DFT results

| compound | symmetry | case | method | remark | result | experimental value |
|---|---|---|---|---|---|---|
| SrAlGeH | P3m1, trigonal | - | DFT-r2SCAN | - | ε_inf 11.4; ε_0 − ε_∞ 6.17; n 3.37; double refraction 0.416; sub-gap reflectivity R 0.295; electronic polarizability 14.4 Å³ per formula unit | - |
| silver sulphide | P4/nmm, tetragonal | - | DFT-r2SCAN | - | E above hull 15 meV atom⁻¹; cohesive energy per atom 3.01 eV/atom; density ρ 6.08 g/cm3 | Ag2S (P21/c): cohesive energy 3.03 eV per atom (heats of formation); Ag2S (α, monoclinic, P21/c): density 7.3 g/cm³ |
| Gd3ONTe2 | Pnma | - | DFT-r2SCAN | - | incompressibility 64 GPa | - |
| chalcopyrite BeSnP₂ | - | - | DFT-r2SCAN | - | lowest zone-centre optic mode frequency (negative when imaginary) 106.1 cm^-1; isotropic average of the lattice thermal conductivity tensor at 300 K 35.11 W/m·K; κ_lat ⊥ c at 300 K 36.41 W/m·K; lattice thermal conductivity parallel to c (300 K) 32.52 W/m·K; average lattice thermal conductivity of the isotopically pure crystal at 300 K 41.86 W/m·K | - |
| LiMgAlF₆ | P-31c, trigonal | - | DD-r²SCANH | - | calculated VBM–CBM gap 14.59 eV | - |
| Gd₃ScO₆ | R-3, rhombohedral | - | DFT-r2SCAN | - | zz component of the Gd electric-field-gradient tensor in its principal axis system -14.4 ×10²¹ V/m²; EFG asymmetry (Gd) 0.27; size of the Gd NMR quadrupolar coupling C_Q 442 MHz; position of the highest-frequency peak in the gadolinium NQR spectrum 224 MHz | - |
| a-P₀.₈Sc₀.₂O₂.₃–GaN interface | - | - | dielectric-dependent PBE0 | a learned potential made the glass | calculated band gap of the dielectric 8.855 eV | - |
| MgH₂Se₂O₈ | P2₁/c, monoclinic | T = 300 K | DFT-r2SCAN | - | wavenumber below which modes carry 90% of the heat in a polycrystal with 100 nm grains 233 cm^-1 | - |